SrCo4Ge6 in I-42m; r²SCAN; E above hull: 55 meV/atom; E$_{coh}$ per atom: 4.18 eV atom⁻¹; density of states at the Fermi energy: 0.37 per eV per atom; Sommerfeld parameter γ from the bare DOS at E$_{F}$: 9.7 mJ/(mol K²); crystallographic density D$_{x}$: 7.41 g/cm³
CoSn2 in Cmce; r²SCAN; E above hull: 70 meV/atom; E$_{coh}$ per atom: 3.68 eV atom⁻¹; density of states at the Fermi energy: 0.34 per eV per atom; Sommerfeld parameter γ from the bare DOS at E$_{F}$: 2.40 mJ/(mol K²); crystallographic density D$_{x}$: 8.71 g/cm³; ΔE$_{f}$ with SOC: 0.073 eV atom⁻¹
Y$_{5}$Ru$_{2}$Au in I4/mcm, No. 140; r²SCAN; E above hull: 11 meV/atom; E$_{coh}$ per atom: 5.06 eV atom⁻¹; density of states at the Fermi energy: 0.79 per eV per atom; Sommerfeld parameter γ from the bare DOS at E$_{F}$: 14.80 mJ/(mol K²); crystallographic density D$_{x}$: 7.22 g/cm³; ΔE$_{f}$ with SOC: -0.490 eV atom⁻¹
Sc$_{5}$Ir$_{4}$Pd in P4/mmm, No. 123; r²SCAN; E above hull: 4 meV/atom; E$_{coh}$ per atom: 6.36 eV atom⁻¹; density of states at the Fermi energy: 0.27 per eV per atom; Sommerfeld parameter γ from the bare DOS at E$_{F}$: 6.3 mJ/(mol K²); crystallographic density D$_{x}$: 10.85 g/cm³; ΔE$_{f}$ with SOC: -1.069 eV atom⁻¹
Ca$_{2}$PdAu$_{3}$In$_{2}$ in P3m1, No. 156; r²SCAN; E above hull: 25 meV/atom; E$_{coh}$ per atom: 3.61 eV atom⁻¹; density of states at the Fermi energy: 0.48 per eV per atom; Sommerfeld parameter γ from the bare DOS at E$_{F}$: 9.04 mJ/(mol K²); crystallographic density D$_{x}$: 9.59 g/cm³; ΔE$_{f}$ with SOC: -0.697 eV atom⁻¹
Cr$_{5}$S$_{4}$ in I4/m, No. 87; r²SCAN; E above hull: 65 meV/atom; E$_{coh}$ per atom: 3.98 eV atom⁻¹; density of states at the Fermi energy: 0.57 per eV per atom; Sommerfeld parameter γ from the bare DOS at E$_{F}$: 12.15 mJ/(mol K²); crystallographic density D$_{x}$: 4.35 g/cm³
Ni$_{6}$GaTe$_{2}$ in I4mm, No. 107; r²SCAN; E above hull: 52 meV/atom; E$_{coh}$ per atom: 4.12 eV atom⁻¹; density of states at the Fermi energy: 0.52 per eV per atom; Sommerfeld parameter γ from the bare DOS at E$_{F}$: 11.07 mJ/(mol K²); crystallographic density D$_{x}$: 8.68 g/cm³; ΔE$_{f}$ with SOC: -0.192 eV atom⁻¹
Sr$_{8}$CuAu$_{2}$ in C2/m, No. 12; r²SCAN; E above hull: 45 meV/atom; E$_{coh}$ per atom: 2.58 eV atom⁻¹; density of states at the Fermi energy: 0.84 per eV per atom; Sommerfeld parameter γ from the bare DOS at E$_{F}$: 21.7 mJ/(mol K²); crystallographic density D$_{x}$: 4.10 g/cm³; ΔE$_{f}$ with SOC: -0.299 eV atom⁻¹
BaV$_{6}$O$_{11}$ in P6$_{3}$/mmc, No. 194; r²SCAN; E above hull: 1 meV/atom; E$_{coh}$ per atom: 6.19 eV atom⁻¹; density of states at the Fermi energy: 0.37 per eV per atom; Sommerfeld parameter γ from the bare DOS at E$_{F}$: 15.5 mJ/(mol K²); crystallographic density D$_{x}$: 5.33 g/cm³
Mg$_{3}$NiRh$_{2}$Zn$_{3}$ in P-62m, No. 189; r²SCAN; E above hull: 92 meV/atom; E$_{coh}$ per atom: 3.09 eV atom⁻¹; density of states at the Fermi energy: 0.35 per eV per atom; Sommerfeld parameter γ from the bare DOS at E$_{F}$: 7.38 mJ/(mol K²); crystallographic density D$_{x}$: 6.65 g/cm³
CaRhO$_{3}$ in P6$_{3}$22, No. 182; r²SCAN; E above hull: 63 meV/atom; E$_{coh}$ per atom: 5.06 eV atom⁻¹; density of states at the Fermi energy: 0.30 per eV per atom; Sommerfeld parameter γ from the bare DOS at E$_{F}$: 3.50 mJ/(mol K²); crystallographic density D$_{x}$: 4.75 g/cm³
Ni$_{5}$RuPt$_{6}$ in Immm, No. 71; r²SCAN; E above hull: 31 meV/atom; E$_{coh}$ per atom: 5.39 eV atom⁻¹; density of states at the Fermi energy: 0.94 per eV per atom; Sommerfeld parameter γ from the bare DOS at E$_{F}$: 26.6 mJ/(mol K²); crystallographic density D$_{x}$: 16.16 g/cm³; ΔE$_{f}$ with SOC: -0.082 eV atom⁻¹
La$_{8}$AuGa$_{2}$ in C2/m, No. 12; r²SCAN; E above hull: 35 meV/atom; E$_{coh}$ per atom: 4.10 eV atom⁻¹; density of states at the Fermi energy: 0.86 per eV per atom; Sommerfeld parameter γ from the bare DOS at E$_{F}$: 22.3 mJ/(mol K²); crystallographic density D$_{x}$: 6.99 g/cm³; ΔE$_{f}$ with SOC: -0.419 eV atom⁻¹
SrMg$_{4}$Ga$_{4}$ in P4$_{2}$/nmc, No. 137; r²SCAN; E above hull: 79 meV/atom; E$_{coh}$ per atom: 2.46 eV atom⁻¹; density of states at the Fermi energy: 0.31 per eV per atom; Sommerfeld parameter γ from the bare DOS at E$_{F}$: 6.57 mJ/(mol K²); crystallographic density D$_{x}$: 3.76 g/cm³
Zr3Pd4 in R-3; r²SCAN; E above hull: 19 meV/atom; E$_{coh}$ per atom: 5.50 eV atom⁻¹; density of states at the Fermi energy: 0.55 per eV per atom; Sommerfeld parameter γ from the bare DOS at E$_{F}$: 9.03 mJ/(mol K²); crystallographic density D$_{x}$: 9.19 g/cm³
orthorhombic Hf2 N4 Ni1 Sr1 in No. 63; r²SCAN; E above hull: 31 meV/atom; E$_{coh}$ per atom: 6.14 eV atom⁻¹; density of states at the Fermi energy: 0.12 per eV per atom; Sommerfeld parameter γ from the bare DOS at E$_{F}$: 2.32 mJ/(mol K²); crystallographic density D$_{x}$: 9.14 g/cm³; ΔE$_{f}$ with SOC: -1.342 eV atom⁻¹
YMg$_{2}$Ga$_{6}$ in P6/mmm, No. 191; r²SCAN; E above hull: 85 meV/atom; E$_{coh}$ per atom: 3.00 eV atom⁻¹; density of states at the Fermi energy: 0.33 per eV per atom; Sommerfeld parameter γ from the bare DOS at E$_{F}$: 7.02 mJ/(mol K²); crystallographic density D$_{x}$: 5.42 g/cm³
NbV5C3 in C2/m; r²SCAN; E above hull: 106 meV/atom; E$_{coh}$ per atom: 6.32 eV atom⁻¹; density of states at the Fermi energy: 0.65 per eV per atom; Sommerfeld parameter γ from the bare DOS at E$_{F}$: 13.77 mJ/(mol K²); crystallographic density D$_{x}$: 6.10 g/cm³
MnAgZn$_{4}$ in P4/mmm, No. 123; r²SCAN; E above hull: 36 meV/atom; E$_{coh}$ per atom: 2.05 eV atom⁻¹; density of states at the Fermi energy: 0.33 per eV per atom; Sommerfeld parameter γ from the bare DOS at E$_{F}$: 4.74 mJ/(mol K²); crystallographic density D$_{x}$: 8.03 g/cm³
Y$_{3}$Zn$_{2}$Si$_{4}$ in C2/m, No. 12; r²SCAN; E above hull: 0.0 meV/atom; E$_{coh}$ per atom: 4.50 eV atom⁻¹; density of states at the Fermi energy: 0.26 per eV per atom; Sommerfeld parameter γ from the bare DOS at E$_{F}$: 5.40 mJ/(mol K²); crystallographic density D$_{x}$: 4.91 g/cm³
Nb$_{10}$C$_{7}$ in C2/m, No. 12; r²SCAN; E above hull: 48 meV/atom; E$_{coh}$ per atom: 7.53 eV atom⁻¹; density of states at the Fermi energy: 0.34 per eV per atom; Sommerfeld parameter γ from the bare DOS at E$_{F}$: 13.6 mJ/(mol K²); crystallographic density D$_{x}$: 7.60 g/cm³
K3Y2PaS6 in C2/m; r²SCAN+rVV10; E above hull: 43 meV/atom; E$_{coh}$ per atom: 5.09 eV atom⁻¹; density of states at the Fermi energy: 0.49 per eV per atom; Sommerfeld parameter γ from the bare DOS at E$_{F}$: 13.8 mJ/(mol K²); crystallographic density D$_{x}$: 3.88 g/cm³; ΔE$_{f}$ with SOC: -2.027 eV atom⁻¹
YNiSi3 in I4mm; r²SCAN; E above hull: 98 meV/atom; E$_{coh}$ per atom: 5.17 eV atom⁻¹; density of states at the Fermi energy: 0.25 per eV per atom; Sommerfeld parameter γ from the bare DOS at E$_{F}$: 2.90 mJ/(mol K²); crystallographic density D$_{x}$: 4.91 g/cm³
ordered Hf$_{0.25}$Zr$_{0.75}$Ru in Pmmm, No. 47; r²SCAN; E above hull: 1 meV/atom; E$_{coh}$ per atom: 6.83 eV atom⁻¹; density of states at the Fermi energy: 0.22 per eV per atom; Sommerfeld parameter γ from the bare DOS at E$_{F}$: 1.04 mJ/(mol K²); crystallographic density D$_{x}$: 10.34 g/cm³; ΔE$_{f}$ with SOC: -0.757 eV atom⁻¹